r2SCAN+U+rVV10 run on MnCrI₄ (C2/m, monoclinic) finished: effective electron mass at 20° to the [10−1] direction = 0.75 m_e, effective mass of electrons along the crystallographic b axis = 0.84 m_e, m_e* (23° from a*) = 1.2 m_e
hybrid DFT (HSE06) run on Na2HoMoO4(PO4) (Ibca) (remark: 4f levels left out) finished: calculated smallest direct gap = 5.75 eV
hybrid DFT (HSE06) run on Te₄O₉ (R-3, rhombohedral), Al_Te (6-fold site), 1 in 8 (remark: doubtful: it includes the strain energy of another functional's geometry) finished: substitutional energy = -1.11 eV
DFT (r2SCAN) run on Ni₂B (dinickel boride) (Pnma, orthorhombic) finished: interband imaginary permittivity ε″ at 0.5 eV = 95, interband imaginary permittivity ε″ at 0.75 eV = 52, interband imaginary permittivity ε″ at 1 eV = 31, interband imaginary permittivity ε″ at 1.25 eV = 24, interband imaginary permittivity ε″ at 1.5 eV = 22, interband imaginary permittivity ε″ at 2 eV = 24
r2SCAN with HSE06 band edges run on Mg₃MoN₄ (Pmn2₁, orthorhombic), Va_Mo, in equilibrium with the phases into which the crystal would decompose (remark: further charges may be stable) finished: midgap formation energy = 6.90 eV
DFT (r2SCAN) run on LuMgHf₂N₄ (I-4m2, tetragonal) finished: volume per atom = 11.7 Å³ per atom
hybrid DFT (HSE06) run on Bi₄Se₃O₄ (Amm2, orthorhombic), -3.6% biaxial strain in the (010) plane finished: volume per atom = 18.8 Å³ per atom
DFT (r2SCAN) run on CaAuAl3 (I4mm) finished: ε_1 at 633 nm = -0.85, optical dielectric constant (imaginary part, 633 nm) = 26
r2SCAN with HSE06 band edges run on delafossite copper(I) gallium oxide (R-3m, rhombohedral), Cu_Ga (remark: further charges may be stable) finished: d_FC (electron capture, initial charge state 0) = 0.44 eV, average phonon energy for electron capture in charge state 0 = 55 meV, Huang–Rhys factor S (lower bound, electron capture, q = 0) = 8.0
r2SCAN+rVV10 run on Ge₃₇Te₁₄Se₄₉ glass (remark: a learned potential made the glass) finished: constant-volume specific heat (harmonic approximation, 100 K) = 0.208 kJ/(kg K), constant-volume specific heat (harmonic approximation, 150 K) = 0.248 kJ/(kg K), constant-volume specific heat (harmonic approximation, 200 K) = 0.267 kJ/(kg K), constant-volume specific heat (harmonic approximation, 250 K) = 0.278 kJ/(kg K), constant-volume specific heat (harmonic approximation, 300 K) = 0.284 kJ/(kg K), constant-volume specific heat (harmonic approximation, 400 K) = 0.290 kJ/(kg K)
DFT (r2SCAN) run on η-Nb₃Fe₃N, Va_Nb⁰, Nb-rich finished: formation energy = 3.26 eV
rev-vdW-DF2 run on ordered Zn₀.₅Hg₀.₅Se (P2₁/m, monoclinic) finished: wavenumber of the lowest-lying optical phonon at the Brillouin zone centre (negative if imaginary) = 23.07 cm^-1
r2SCAN+rVV10 run on Ca2AgAuSb2 (Pm) finished: electronic DOS at the Fermi energy = 0.010 per eV per atom
DFT (r2SCAN) run on NaSr₃RuO₆ (R-3c, rhombohedral) finished: CBM effective mass = 9.30 m_e
DFT (r2SCAN) run on La₃AlSn₃ (C2/m, monoclinic) finished: net magnetic moment μ = 0.07 Bohr magnetons per atom
DFT (r2SCAN) run on VMnFeGe (F-43m), 57Fe Mössbauer spectrum finished: Fe IS vs. α-Fe = 0.18 mm/s, Mössbauer quadrupole splitting of iron = 0.00 mm/s